{"formula": "Ni₂Co₅Pt₃", "sg": "P3m1", "xc": "PW91", "remark": "another spin order may be lower", "net magnetic moment [μB per formula unit]": 10.64}
{"formula": "AgCuMgGeTe₄", "sg": "I-4", "xc": "r2SCAN+rVV10", "net magnetic moment [μB per formula unit]": 0.00}
{"formula": "(CO₂)(BrCl)", "sg": "P2₁", "xc": "HSE06+D3", "magnetic moment [μB per formula unit]": 0.00}
{"formula": "spinel CdFe₂O₄", "xc": "r2SCAN+rVV10", "remark": "in its own antiferromagnetic order", "net magnetic moment [μB per formula unit]": 0.00}